Crystal  Space group  Case  Method  Result
C5H11NNiO7S  P21  -  r2SCAN+rVV10  shear modulus 9.0 GPa; Young's modulus (Y) 24.2 GPa; ν 0.35; crystallographic density Dx 2.06 g/cm^3; incompressibility K 25.8 GPa; universal anisotropy index A^U 1.9
Co5Zn  P-62m  -  r2SCAN  avg. Bader charge (Co) -0.02 e; avg. Bader charge (Zn) 0.09 e
La6P2S3Si  C2/m  neutral interstitial Si, 36-site supercell, all Δμ = 0 relative to the elemental phases  PET-OMAD-S (machine-learned potential)  defect formation enthalpy ΔHf 0.30 eV
Ca2PtRh3Sb4  P-4m2  -  r2SCAN  L* value 73; CIELAB a* (+ red, − green) 0.00; b* 12; C*ab 12
BeHg2Te3  Cmc21  -  r2SCAN  n (E ∥ a) 3.223; index of refraction for b-polarized light 3.233; n (E ∥ c) 3.146
Sr4PtTi3O12  P4/m  -  r2SCAN  phonon free energy at 50 K 60 meV atom⁻¹; phonon free energy at 100 K 58 meV atom⁻¹; phonon free energy at 200 K 48 meV atom⁻¹; phonon free energy at 298 K 29 meV atom⁻¹; phonon free energy at 600 K -65 meV atom⁻¹; phonon free energy at 1000 K -246 meV atom⁻¹
Sn3Yb (110)  Pm-3m  outermost layer half a plane of Sn, subsurface YbSn  r2SCAN  γ_surf 0.64 J/m²
Ba4NiAu  C2/c  -  r2SCAN  minimum Ba–Ni interatomic distance 2.90 Å; minimum Ba–Au interatomic distance 3.35 Å
LaPdPt4  Cmmm  -  HSE06  calculated band gap 0.00 eV
Cd4Pb2SSe5  P3m1  -  r2SCAN  formation energy from the elements -0.64 eV atom⁻¹
ordered Sn0.875Ge0.125O2  Immm  for T = 300 K  r2SCAN  lattice thermal conductivity 26 W/mK; kL (no isotope scattering) 27 W/mK; phonon thermal conductivity κph in grains of size 100 nm 14 W/mK; lattice contribution to the thermal diffusivity 10 mm²/s; isochoric heat capacity per unit volume 2.60 MJ/(m³ K); anharmonic linewidth/frequency (heat-capacity-weighted, %) 0.86
AsCaRb  P4/nmm  -  PET-OMat-S+D3(BJ) (machine-learned potential)  cell volume per atom 34.0 Å^3/atom
B20 ruthenium monosilicide  -  Ir replacing Ru, x_Ir = 6.25%  r2SCAN  total spin moment ms of the cell 0.996 μB; maximum local spin moment 0.130 μB
C2LaRh  P41  La vacancy (Va_La) diffusion, path: the easiest that leads in all three directions  r2SCAN on a learned potential's paths  energy barrier for 3D migration 2.39 eV
IrLaPSi  P4/nmm  -  r2SCAN  calculated band gap 0.00 eV
Ca2ScInO5  Cmc21  -  r2SCAN  hole mass parallel to the c-axis 1.1 m₀; hole mass along the a-axis 3.8 m₀; m*h,b 46 m₀